DFT results

With DFT (PBEsol), we obtain for SnGe (P3m1) a cell volume of 228.9 Å³ and a number of formula units Z of 4.

With r2SCAN meta-GGA, we obtain for cubic Ba2BiInO6 (Fm-3m, #225) a cell volume of 606.4 Å³ and a number of atoms in the cell of 40.

Calculations on monoclinic Pb3Bi(PO4)3 (Cc, #9) with MS2 yield a cell volume (76 atoms) of 1120 Å³ and a volume per atom of 14.74 Å³.

Calculations on Hf7TeO16 (C2) with r2SCAN meta-GGA yield a cell volume of 1185 Å³, a number of formula units Z of 4 and a volume per atom of 12.34 Å³.

With DFT (PBE), we obtain for Ni2AsBr (P-4m2) a cell volume (4 atoms) of 76.00 Å³.

Calculations on orthorhombic calcium diiodide (Pnnm, #58) with PET-OMAD-S (machine-learned potential) yield a cell volume of 238.0 Å³ and a number of formula units Z of 2.

Calculations on triclinic RbHg2VBr8 (P-1, #2) with r²SCAN+rVV10 yield a cell volume (12 atoms) of 379.7 Å³.

With MS0, we obtain for rhombohedral RbK2LaCl6 (R3, #146) a cell volume (hexagonal axes) of 1087 Å³ and a number of formula units Z of 3.

Calculations on GaCl3 (R-3c) with rev-vdW-DF2 yield a cell volume (hexagonal axes, Z = 6) of 508.6 Å³.

With r2SCAN meta-GGA, we obtain for monoclinic Lu2Sc4ReN8 (C2/m, #12) a cell volume of 368.1 Å³, a number of atoms in the cell of 30 and a volume per atom of 12.27 Å³.

Calculations on orthorhombic Cd2Mg2STeSe2 (Amm2, #38) with r2SCAN meta-GGA yield a cell volume of 451.7 Å³, a number of formula units Z of 2 and a volume per atom of 28.23 Å³.

With r2SCAN meta-GGA, we obtain for monoclinic Mn4N3 (C2/m, #12) a cell volume (56 atoms) of 571.8 Å³.

With PBEsol+SOC, we obtain for cubic Laves phase yttrium dialuminide a cell volume (24 atoms) of 475.8 Å³.

With HSEsol, we obtain for tetragonal NbPt2 (I4/mmm, #139) a cell volume (6 atoms) of 94.36 Å³.

Calculations on hexagonal K6PAs (P-6m2, #187) with PET-OMat-S (machine-learned potential) yield a cell volume of 299.6 Å³ and a number of formula units Z of 1.

With r2SCAN meta-GGA, we obtain for Ag3Mg(AsO4)2 (P1) a cell volume (Z = 1) of 207.6 Å³.

With r²SCAN-L, we obtain for tetragonal YRh2NiB (P4/mmm, #123) a cell volume (5 atoms) of 70.50 Å³.

Calculations on tetragonal CaAgPO4 (I-4, #82) with HSE06 hybrid DFT yield a cell volume of 235.1 Å³, a number of formula units Z of 2 and a volume per atom of 16.80 Å³.

With r²SCAN+D3(BJ), we obtain for C8H26Ga2N4 (P-1) (remark: doubtful: the cell isn't fully relaxed) a cell volume (40 atoms) of 330.2 Å³.

With DFT-LDA, we obtain for tetragonal MgAg2SnTe4 (I-4, #82) a cell volume (Z = 2) of 515.8 Å³.

With DFT (PBEsol), we obtain for monoclinic Hf2Se3 (P21/m, #11) a cell volume (Z = 2) of 220.2 Å³ and a volume per atom of 22.02 Å³.

With r²SCAN+U+rVV10, we obtain for rhombohedral copper sesquioxide (R-3c, #167) a cell volume (hexagonal axes) of 279.9 Å³ and a number of atoms in the cell of 30.

With r2SCAN meta-GGA, we obtain for sulvanite-type copper tantalum sulfide (P-43m, #215) a cell volume of 165.7 Å³ and a number of formula units Z of 1.

With r2SCAN meta-GGA, we obtain for tetragonal YSi5 (I4/mmm, #139) a cell volume (24 atoms) of 439.0 Å³.

Calculations on orthorhombic AgTiSnS4 (Imma, #74) with DFT (PBEsol) yield a cell volume of 578.6 Å³, a number of atoms in the cell of 28 and a volume per atom of 20.66 Å³.

With r2SCAN meta-GGA, we obtain for hexagonal ordered Ge0.75Sn0.25 (P-6m2, #187) a cell volume of 206.7 Å³ and a number of atoms in the cell of 8.

With r2SCAN meta-GGA, we obtain for hexagonal LuPdIn (P-62m, #189) a cell volume (Z = 3) of 187.0 Å³.

With r2SCAN meta-GGA, we obtain for orthorhombic CuZnGa2 (Cmcm, #63) a cell volume of 244.8 Å³ and a number of formula units Z of 4.

With r2SCAN meta-GGA, we obtain for orthorhombic Gd2Ni2Al (Immm, #71) a cell volume (Z = 2) of 189.3 Å³.

Calculations on cubic Cs3CoCl6 (Fm-3m, #225) with r²SCAN+rVV10 yield a cell volume (Z = 4) of 1262 Å³ and a volume per atom of 31.54 Å³.

With DFT (PBEsol), we obtain for tetragonal Sc3Cu2Zn (P4/mmm, #123) a cell volume (Z = 1) of 102.1 Å³ and a volume per atom of 17.01 Å³.

With rev-vdW-DF2, we obtain for trigonal caesium hexafluorohafnate (P-3m1, #164) a cell volume (Z = 1) of 175.4 Å³.